Calculated properties

cubic copper(I) fluoride (F-43m, #216)
functional: AM05
magnetization M: 0.0 Bohr magnetons per atom